DFT results

crystal, space group, theory, remark, result
amorphous Nb61Zr39 oxide, -, r2SCAN+rVV10, a learned potential made the glass, mass per unit volume 4.832 g/cm3; elastic modulus 92.450 GPa; cation coordination number (mean) 5.983; average nearest-neighbor bond length 2.039 Å; formation energy relative to the pure elements -3.136 eV/atom
ilmenite-type TlSbO3, R-3, r2SCAN+rVV10 and r2SCAN, -, mean longitudinal optical phonon energy 41 meV